First-principles data

compound, symmetry, case, method, remark, result
NaGd2CuS4, #63, -, r2SCAN, -, quadrupole coupling size (Gd) 55.8 MHz; highest NQR line (Gd) 28.2 MHz; field gradient Vzz (Cu) 2.12 ×10²¹ V/m²; field gradient's asymmetry (Cu) 0.70; quadrupole coupling size (Cu) 11.3 MHz; highest NQR line (Cu) 6.09 MHz
NaBaPdF6, #5, -, r2SCAN shifted to the HSE06 gap, -, refractive index at 589 nm (at 31° from a) 1.55; refractive index at 589 nm (at 32° from c) 1.57; refractive index at 589 nm (along b) 1.58
Zr2Mo3Co, #166, -, r2SCAN, -, states at the Fermi level 0.80 per eV per atom
KNdTe2(10-14) (R-3m) with a NiSi2(111) (Fm-3m) overlayer, -, -, r2SCAN+rVV10 with HSE06 band edges, this method failed a lab check: a barrier's change between two metals on one substrate; 4f levels left out, electron barrier 0.88 eV; hole barrier 0.71 eV
HfSnS2Te2, P-3m1, +2% biaxial strain in the (0001) plane, rev-vdW-DF2, -, volume 26.7 Å³/atom
Rb2BaNp2O7, #139, -, r2SCAN+U, -, largest spin moment within a sphere 1.73 μB; best other order less best altermagnet -0.2 meV per magnetic atom
VMn2As, #225, -, r2SCAN, -, mean Bader basin volume (V) 12.2 Å³; mean Bader basin volume (Mn) 12.8 Å³; mean Bader basin volume (As) 19.4 Å³
Lu4Cu4O4SSe3, #99, -, r2SCAN, without LO-TO splitting, highest zone-center phonon 628 cm-1